DFT-r2SCAN run on Fe2TiSi (Fm-3m) finished: total spin moment = 0.00 μB per formula unit
DFT-r2SCAN run on molybdenum chromium carbide Mo3CrC3 (Pmn2_1) finished: net moment = 0.00 μB/formula unit
r2SCAN+rVV10 run on SnHgCu2Te2S2 (C2) finished: total spin moment = 0.00 μB per formula unit
r2SCAN+D4 run on La4SbO4I (C2/m) finished: net moment per formula unit = 0.00 μB
r2SCAN0 run on barium chromium copper fluoride Ba4CrCuF12 (C2/m) (remark: another spin order may be lower) finished: magnetic moment per formula unit = 3.00 μB
DFT-HSE06 run on intermetallic FePt3Pd3 (Cm) (remark: another spin order may be lower) finished: magnetic moment per formula unit = 5.76 μB
r2SCAN+rVV10 run on NbSbO5 (Cc) finished: magnetic moment = 0.00 μB per formula unit
rVV10 run on GeTiSe3 (R-3) finished: net moment = 0.27 μB per formula unit
r2SCAN+rVV10 run on manganese nickel germanide Mn5Ni8Ge3 (Pm-3m) (remark: the magnetic order is undecided) finished: total spin moment = 23.0 μB per formula unit
DFT-HSE06 run on rhombohedral ScCuO2 finished: magnetic moment = 0.00 μB per formula unit
r2SCAN+rVV10 run on Sn2WO5 (P21/c) finished: total spin moment = 0.00 μB/formula unit
DFT-r2SCAN run on IrIn2BiO8 (Cmmm) (remark: other calculations of this phase find no net moment) finished: magnetic moment = 2.00 μB/formula unit